{"formula": "As1 Bi3 Ga4", "sg": "R3m, #160", "xc": "r2SCAN+rVV10", "remark": "metallic, and in good metals electrons carry most of the heat", "B/G ratio": 1.85, "longitudinal sound velocity v_L [km/s]": 3.50, "transverse speed of sound [km/s]": 1.96, "mean acoustic wave velocity [km/s]": 2.18, "Debye temperature [K]": 211, "κ_min [W/m·K]": 0.43}
{"formula": "Mo1 S4 Ta1", "sg": "Pm, #6", "xc": "r2SCAN+rVV10", "B/G ratio": 1.47, "longitudinal sound velocity v_L [km/s]": 4.22, "transverse speed of sound [km/s]": 2.52, "mean acoustic wave velocity [km/s]": 2.79, "Debye temperature [K]": 312, "κ_min [W/m·K]": 0.73}
{"formula": "La2PdAg", "sg": "P21/m", "xc": "r²SCAN", "remark": "metallic, and in good metals electrons carry most of the heat", "B/G ratio": 5.29, "longitudinal sound velocity v_L [km/s]": 3.12, "transverse speed of sound [km/s]": 1.21, "mean acoustic wave velocity [km/s]": 1.38, "Debye temperature [K]": 136, "κ_min [W/m·K]": 0.34}
{"formula": "neptunium sesquicarbide", "sg": "I-43d, #220", "xc": "r²SCAN", "remark": "metallic, and in good metals electrons carry most of the heat", "B/G ratio": 1.35, "longitudinal sound velocity v_L [km/s]": 4.34, "transverse speed of sound [km/s]": 2.65, "mean acoustic wave velocity [km/s]": 2.93, "Debye temperature [K]": 362, "κ_min [W/m·K]": 0.93}
{"formula": "double perovskite Eu2HoTaO6", "xc": "r²SCAN", "B/G ratio": 2.02, "longitudinal sound velocity v_L [km/s]": 5.38, "transverse speed of sound [km/s]": 2.94, "mean acoustic wave velocity [km/s]": 3.28, "Debye temperature [K]": 407, "κ_min [W/m·K]": 1.1}
{"formula": "Ca2 Pt1 Y1", "sg": "Amm2, #38", "xc": "r²SCAN", "remark": "metallic, and in good metals electrons carry most of the heat", "B/G ratio": 1.91, "longitudinal sound velocity v_L [km/s]": 3.62, "transverse speed of sound [km/s]": 2.01, "mean acoustic wave velocity [km/s]": 2.24, "Debye temperature [K]": 209, "κ_min [W/m·K]": 0.42}
{"formula": "B4 Ru5 Y2", "sg": "Fmmm, #69", "xc": "r²SCAN", "remark": "metallic, and in good metals electrons carry most of the heat", "B/G ratio": 2.61, "longitudinal sound velocity v_L [km/s]": 6.08, "transverse speed of sound [km/s]": 3.06, "mean acoustic wave velocity [km/s]": 3.43, "Debye temperature [K]": 428, "κ_min [W/m·K]": 1.2}
{"formula": "B1 Hf2 Pd2 Rh4", "sg": "I4/mmm, #139", "xc": "r²SCAN", "remark": "metallic, and in good metals electrons carry most of the heat", "B/G ratio": 2.50, "longitudinal sound velocity v_L [km/s]": 5.25, "transverse speed of sound [km/s]": 2.68, "mean acoustic wave velocity [km/s]": 3.00, "Debye temperature [K]": 367, "κ_min [W/m·K]": 1.0}